Calculated properties

[r2SCAN+rVV10 with HSE06 band edges] orthorhombic Si2N2O(100) covered by cubic TlBr(110): valence offset (film less substrate) = 1.12 eV, conduction offset (film less substrate) = -3.68 eV
[r2SCAN+rVV10 with HSE06 band edges] R-3m GaGeTe(0001) on R3m MoS2(0001): valence offset (film less substrate) = 0.87 eV, conduction offset (film less substrate) = 0.26 eV
[r2SCAN+rVV10 with HSE06 band edges] rhombohedral Ga2O3(0001) covered by hexagonal BN(0001): valence offset (film less substrate) = -0.0412 eV, conduction offset (film less substrate) = 0.841 eV
[r2SCAN+rVV10 with HSE06 band edges] F-43m GaAs(110) on R3m BaTiO3(11-20): valence offset (film less substrate) = 3.55 eV, conduction offset (film less substrate) = 1.19 eV
[r2SCAN+rVV10 with HSE06 band edges] rhombohedral InSe(0001) covered by trigonal La2O3(0001): valence offset (film less substrate) = -0.31 eV, conduction offset (film less substrate) = 3.84 eV
[r2SCAN+rVV10 with HSE06 band edges] Pnma NdBO3(011) on P63/mmc MoS2(0001) (remark: 4f levels left out): valence offset (film less substrate) = -0.12 eV, conduction offset (film less substrate) = 4.86 eV
[r2SCAN+rVV10 with HSE06 band edges] monoclinic CuNbO3(110) covered by tetragonal La2O2Te(101): valence offset (film less substrate) = 1.78 eV, conduction offset (film less substrate) = 2.16 eV
[r2SCAN+rVV10 with HSE06 band edges] Fm-3m RbI(100) on P-4m2 Ga2AsP(100) [zincblende (110)]: valence offset (film less substrate) = -1.26 eV, conduction offset (film less substrate) = 1.58 eV
[r2SCAN+rVV10 with HSE06 band edges] rhombohedral NiCl2(0001) covered by trigonal Ge2As2Te5(0001): valence offset (film less substrate) = 2.74 eV, conduction offset (film less substrate) = -1.04 eV
[r2SCAN+rVV10 with HSE06 band edges] Fd-3m ZnGa2O4(111) on P63/mmc MgMoN2(0001): valence offset (film less substrate) = -4.23 eV, conduction offset (film less substrate) = -1.09 eV
[r2SCAN+rVV10 with HSE06 band edges] hexagonal WSe2(0001) covered by cubic GaAs(110): valence offset (film less substrate) = -0.0676 eV, conduction offset (film less substrate) = -0.177 eV
[r2SCAN+rVV10 with HSE06 band edges] rhombohedral Sb2Te3(0001) covered by cubic PbS(111): valence offset (film less substrate) = 0.479 eV, conduction offset (film less substrate) = 0.711 eV